Calculated properties

Q: What does r2SCAN+rVV10 give for hexagonal RuY6Te2 [#189]?
A: The absorption cross section per unit volume of a small sphere in water from 400 to 700 nm is 20 μm²/μm³ and the absorption cross section per unit volume of a small sphere in water from 700 to 1350 nm is 6.7 μm²/μm³.